Computed values

Within r2SCAN meta-GGA, tetragonal CdIn<sub>4</sub>I<sub>6</sub> (P4/mnc, No. 128) is found to have a total magnetic moment per formula unit of 0.00 μB.
tetragonal TaW<sub>4</sub> (I4/m, No. 87) was studied in r2SCAN meta-GGA, where its total magnetic moment equals 0.00 μB per formula unit.
orthorhombic TiAg (Pmma, No. 51) was studied in WC (remark: another spin order may be lower), where its net magnetic moment equals 1.07 μB/formula unit.
Mn4As3 (C2/m) was studied in r2SCAN meta-GGA (remark: the magnetic order is undecided), where its total spin moment equals 4.2 μB/formula unit.
Within HSE06 hybrid DFT, triclinic BaGd<sub>12</sub>Cu<sub>3</sub>O<sub>23</sub>F (P1, No. 1) (remark: the magnetic order is undecided) is found to have a total magnetic moment of 0.00 μB per formula unit.
orthorhombic Mn<sub>3</sub>P (Cmcm, No. 63) was studied in r2SCAN meta-GGA (remark: not the ground state), where its magnetic moment per formula unit equals 8.83 μB.
Within r2SCAN meta-GGA, monoclinic W<sub>6</sub>MoRe<sub>2</sub>O<sub>24</sub>F<sub>3</sub> (C2/m, No. 12) is found to have a total spin moment per formula unit of 0.00 μB.
Within r2SCAN meta-GGA, tetragonal CaRuSi (P4/nmm, No. 129) is found to have a total spin moment of 0.00 μB/formula unit.